Simulation summary

According to DFT (PBEsol), BeCdSSe (space group P3m1, No. 156) has a unit cell volume (Z = 1) of 82.16 Å³ and a volume per atom of 20.54 Å³.
According to DFT-LDA, IrPt3Si8 (space group Pm-3m, No. 221) has a unit cell volume of 185.1 Å³ and a number of formula units Z of 1.
According to PET-OMat-S (machine-learned potential), GaBC (space group P-6m2, No. 187) has a unit cell volume (Z = 1) of 32.40 Å³.
According to PET-OMat-S (machine-learned potential), Mg2Hg2S3Se (space group R3m) has a unit cell volume (hexagonal axes) of 620.2 Å³, a number of formula units Z of 3 and a volume per atom of 25.84 Å³.